## bixbyite In2O3 [Ia-3], substitutional zinc on the indium site next to substitutional titanium on the indium site
HSE06 hybrid DFT results
μ_spin(q = +1): 1 Bohr magnetons
μ_spin(q = 0): 0 Bohr magnetons

## HfZrO4 [Pc], substitutional nitrogen on the oxygen site next to substitutional lanthanum on the zirconium site, an ordered alloy
HSE06 hybrid DFT results
remark: the host may rearrange around La_Zr–N_O(+6); La_Zr–N_O(+6) may not be converged
μ_spin(q = +6): 0 Bohr magnetons

## monoclinic Ga2O3, substitutional titanium on the gallium site next to substitutional lithium on the gallium site
HSE06 hybrid DFT results
remark: another spin is within 0.1 eV
μ_spin(q = +2): 3 Bohr magnetons

## sphalerite (ZnS), substitutional sodium on the zinc site next to substitutional silver on the zinc site
HSE06 hybrid DFT results
remark: the host may rearrange around Ag_Zn–Na_Zn(+1)
μ_spin(q = +1): 1 Bohr magnetons

## CuAu-type InGaAs2, interstitial hydrogen atom, an ordered alloy
HSE06 hybrid DFT results
μ_spin(q = +1): 0 Bohr magnetons

## monoclinic ZrO2 [P21/c], N on O's site next to Ti on Zr's site
HSE06 hybrid DFT results
remark: N_O–Ti_Zr(+5) may not be converged
μ_spin(q = +5): 0 Bohr magnetons

## zinc-blende InP [F-43m], substitutional selenium on the phosphorus site next to substitutional oxygen on the phosphorus site
HSE06 hybrid DFT results
μ_spin(q = +2): 0 Bohr magnetons

## wurtzite GaN [P6_3mc], gallium monovacancy next to substitutional cadmium on the gallium site
HSE06 hybrid DFT results
remark: Cd_Ga–v_Ga(0) can rearrange into a lower defect; the host may rearrange around Cd_Ga–v_Ga(0); Cd_Ga–v_Ga can rearrange into a lower defect
μ_spin(q = 0): 0 Bohr magnetons

## cubic GaSb, interstitial hydrogen atom next to substitutional silicon on the antimony site
HSE06 hybrid DFT results
μ_spin(q = 0): 0 Bohr magnetons

## HfSiO4 [I4_1/amd], interstitial hydrogen atom next to substitutional nitrogen on the oxygen site
HSE06 hybrid DFT results
μ_spin(q = +2): 0 Bohr magnetons
μ_spin(q = 0): 0 Bohr magnetons

## rhombohedral perovskite LaAlO3, substitutional silicon on the aluminum site
HSE06 hybrid DFT results
μ_spin(q = +1): 0 Bohr magnetons

## 4H-SiC [P6_3mc], silicon monovacancy next to substitutional aluminum on the silicon site
HSE06 hybrid DFT results
remark: Al_Si–v_Si(-4) may not be converged; Al_Si–v_Si can rearrange into a lower defect
μ_spin(q = -4): 1 Bohr magnetons

## zinc-blende GaP [F-43m], Te on P's site next to interstitial H
HSE06 hybrid DFT results
remark: Te_P–H_i(+2) is lower with its parts further apart
μ_spin(q = +2): 0 Bohr magnetons